Simulation summary

r²SCAN run on CoCeSi2 (Cmcm) finished: mass density = 6.392 g/cm³, mean distance to the closest neighbouring atom = 2.466 angstrom, a = 4.048 angstrom, lattice constant b = 16.37 angstrom, unit-cell parameter c = 4.003 angstrom, ⟨dNN⟩ (Ce site, 15-fold coordination) = 3.103 angstrom
r²SCAN run on Pt15Fe4Mn (P4/mmm) finished: mass density = 18.00 g/cm³, mean distance to the closest neighbouring atom = 2.743 angstrom, a = 3.893 angstrom, unit-cell parameter c = 19.51 angstrom, ⟨dNN⟩ (Pt site, 12-fold coordination) = 2.755 angstrom
r²SCAN+U run on MgV4O10 (P-1) finished: mass density = 3.40 g/cm³, energy above the convex hull of competing phases = 52 meV atom⁻¹
r²SCAN+rVV10 run on C4H6ClCuN10 (P2/c) finished: mass density = 1.98 g/cm³